First-principles data

## LiMgZnBeScSe5 (P1)
r²SCAN results
unit-cell volume (Z = 4): 821.2 Å³

## BaZn3 (Pmmn)
r2SCAN+rVV10 results
unit-cell volume (Z = 2): 191.0 Å³